Calculations on Co2Pt2PdNi in P4mm with PBEsol+DMFT yield a γel of 108.66 mJ/(mol K²). With PBEsol+DMFT, we obtain for trigonal VZrPt2S8 in P3m1 (under an applied pressure of 0.5 GPa) a γel of 46.15 mJ/(mol K²). With PBEsol+DMFT, we obtain for tetragonal SrNiSiN in P4/nmm (lattice parameters set to SrNiGeN values) a γel of 3.548 mJ/(mol K²). Calculations on tetragonal CaRhPtGa2 in P4/nmm with PBEsol+DMFT yield a γel of 4.235 mJ/(mol K²). With PBEsol+DMFT, we obtain for cubic ReMn2Ga in Fm-3m a γel of 7.216 mJ/(mol K²). Calculations on hexagonal Cd2WNbN4 in P-6m2 (under an applied pressure of 10 GPa) with PBEsol+DMFT yield a γel of 10.320 mJ/(mol K²). Calculations on a (110) slab of MoMn2Al (roughly 8 Å in thickness, outermost Al sites occupied by In) with PBEsol+DMFT yield a γel of 49.72 mJ/(mol K²). With PBEsol+DMFT, we obtain for Ta10IrPd in P-1 a γel of 19.38 mJ/(mol K²). With PBEsol+DMFT, we obtain for hexagonal Zr6MnInBi in P-6 a γel of 28.449 mJ/(mol K²). Calculations on Ni3Sn-type Ti3In with PBEsol+DMFT yield a γel of 11.952 mJ/(mol K²). With PBEsol+DMFT, we obtain for tetragonal HfNi2Si2 in I4/mmm (under an applied pressure of 10 GPa) a γel of 5.575 mJ/(mol K²). With PBEsol+DMFT, we obtain for hexagonal Sc3NiGa2Al3 in P-62m a γel of 6.768 mJ/(mol K²).